crystal; symmetry; system; theory; remark; substitution energy [eV]
SrRh₂P₂; P3₂21; Fe-for-Rh substitution (site 2 of 2), site fraction 1/12; HSE06 hybrid DFT; -; 2.47
Nb₂RuB₂; P4/mnc; C-for-B substitution, site fraction 1/16; BEEF-vdW; doubtful: it includes the strain energy of another functional's geometry; 1.41
Pd₂₀Te₇; R-3; Al-for-Pd substitution (site 1 of 4), site fraction 1/20; HSE06 hybrid DFT; -; -0.85
chalcopyrite zinc tin nitride; -; Se-for-N substitution, site fraction 1/16; PBEsol+D3; doubtful: it includes the strain energy of another functional's geometry; 1.45
Ba₆IrO₂; C2/m; La-for-Ba substitution (next to 3 O), site fraction 1/18; r2SCAN+SOC; doubtful: it includes the strain energy of another functional's geometry; -0.72
alpha-As2Te3; C2/m; Zn substituting for As (6-fold site), 1 in 12; MACE-MPA-0 (machine-learned potential); doubtful: it includes the strain energy of another functional's geometry; -0.20
V₂Al₃; P4/m; Cd-for-Al substitution (next to 6 Al and 6 V), site fraction 1/18; mBEEF; doubtful: it includes the strain energy of another functional's geometry; 1.04
rock salt gallium telluride; -; Sb-for-Ga substitution, site fraction 1/16; DFT (PBEsol); doubtful; 0.45
BaZrAs₂O₈; P-3; Ge-for-As substitution, site fraction 1/6; r2SCAN meta-GGA; -; 1.37
Zr₄BN₂; P2₁/m; P-for-N substitution, site fraction 1/8; r2SCAN meta-GGA; -; 2.09
Th3P4; I-43d; Si substituting for P, 1 in 16; HSE06 hybrid DFT; doubtful: it includes the strain energy of another functional's geometry; 2.42
K₂Sc₂As₂O; I4/mmm; Ba-for-K substitution, site fraction 1/10; PET-MAD-S 1.6 (machine-learned potential); -; -1.35
Ta₄CuGa; P4/mcc; W-for-Ta substitution, site fraction 1/16; r2SCAN+SOC; doubtful: it includes the strain energy of another functional's geometry; 0.62
Hf₂Ti₂SnS₁₀; -; As-for-S substitution (next to 1 Sn and 2 Ti) in a sheet, site fraction 1/30; DFT (PBEsol); doubtful; 2.24
δ′-NbN; P63/mmc; Al substituting for Nb, 1 in 18; r2SCAN meta-GGA; -; 2.08
cobalt sulfarsenide; Pmn2₁; Cl-for-S substitution, site fraction 1/8; r2SCAN meta-GGA; -; 1.11